First-principles data

ZnSiS3 [R-3] by DFT-PBEsol => cell volume V (hexagonal axes) 533.2 Å³, number of formula units Z 6, volume per atom 17.77 Å³
SnPbZrTiO6 [Imm2] by DFT-PBEsol => unit cell volume (Z = 2) 267.2 Å³